DFT results

HSE06 + spin-orbit coupling gives mobile electrons in BaZr(AsO$_4$)$_2$ (C2/m) a highest power factor over relaxation time (300 K) of 7.5 ×10¹⁰ W/(m K² s), a highest power factor over relaxation time (600 K) of 14 ×10¹⁰ W/(m K² s) and a highest power factor over relaxation time (900 K) of 20 ×10¹⁰ W/(m K² s).